r2SCAN meta-GGA gives low-temperature germanium disulfide (space group Fdd2, no. 43) a powder d_eff of 10.3 pm/V, a max. d_SHG (all polarizations parallel) of 17.5 pm/V and a Miller's rule coefficient Δ of 0.182 pm/V.
r2SCAN meta-GGA predicts that Al5As3S3 (space group Pmm2) has a powder d_eff of 11.0 pm/V, a max. d_SHG (all polarizations parallel) of 16.0 pm/V and a Miller's rule coefficient Δ of 0.086 pm/V.